Simulation summary

Formula & Symmetry & Functional & Total energy with respect to the P2/c-ordered phase [meV atom⁻¹] \\
\hline
indium orthotantalate (InTaO$_4$) & #5 & MACE-MPA-0 (machine-learned potential) & 41.20 \\